DFT results

Task: estimate the r²SCAN result for A15 Nb3Sn (space group Pm-3n) (+1% biaxial strain in the (001) plane) (remark: doubtful).
Answer: energy relative to the unstrained cell -1.451 meV/atom

Q: What does PET-OMat-S (machine-learned potential) give for Ba4PbO5 (space group No. 79) (+3% biaxial strain in the (001) plane, other dimensions held)?
A: The energy relative to the unstrained cell is 16.79 meV/atom and the mean in-plane stress, positive in tension is 3.802 GPa.

Task: estimate the GGA-PBEsol result for Sr2Lu2Cu2Se3S3 (space group No. 8) (+1.5% uniaxial strain along [010]).
Answer: energy relative to the unstrained cell 1.749 meV/atom and uniaxial stress, positive in tension 1.725 GPa

Task: estimate the MACE-MPA-0 (machine-learned potential) result for Sr3Al3Si2SbO14 (space group P321) (-0.75% biaxial strain in the (0001) plane).
Answer: energy relative to the unstrained cell 0.804 meV/atom and mean in-plane stress, positive in tension -1.319 GPa

Q: What does PET-MAD-S 1.6 (machine-learned potential) give for HgTe (space group No. 216) (-1% uniaxial strain along [110])?
A: The energy relative to the unstrained cell is 0.358 meV/atom and the uniaxial stress, positive in tension is -0.318 GPa.

Q: What does SevenNet-l3i5 (machine-learned potential) give for Sn7C (space group No. 25) (+0.75% uniaxial strain along [001])?
A: The energy relative to the unstrained cell is 0.128 meV/atom and the uniaxial stress, positive in tension is 0.185 GPa.

Q: What does PET-OMAD-S (machine-learned potential) give for LaSbS2F2 (space group No. 31) (+1.5% biaxial strain in the (001) plane)?
A: The energy relative to the unstrained cell is 4.108 meV/atom and the mean in-plane stress, positive in tension is 1.633 GPa.

Q: What does BLYP give for hexagonal ZnTe (space group No. 186) (+2.25% shear strain between [1-100] and [11-20])?
A: The energy relative to the unstrained cell is 0.985 meV/atom and the shear stress is 0.485 GPa.

Task: estimate the rigid-ion Morse (force field) result for rock-salt CaO (space group No. 225) (+1.6% biaxial strain in the (111) plane, other dimensions held).
Answer: energy relative to the unstrained cell 5.615 meV/atom and mean in-plane stress, positive in tension 3.975 GPa

Q: What does PET-OMat-S (machine-learned potential) give for La3FeAl2O9 (space group No. 65) (-0.8% uniaxial strain along [010])?
A: The energy relative to the unstrained cell is 0.638 meV/atom and the uniaxial stress, positive in tension is -2.306 GPa.

Q: What does PET-OMat-S (machine-learned potential) give for MgCuZn2Se4 (space group I-42m) (+2% uniaxial strain along [100])?
A: The energy relative to the unstrained cell is 0.872 meV/atom and the uniaxial stress, positive in tension is 0.580 GPa.

Q: What does PET-OMAD-S (machine-learned potential) give for AgCuSb (space group No. 216) (-4.5% biaxial strain in the (001) plane, other dimensions held)?
A: The energy relative to the unstrained cell is 53.28 meV/atom and the mean in-plane stress, positive in tension is -11.31 GPa.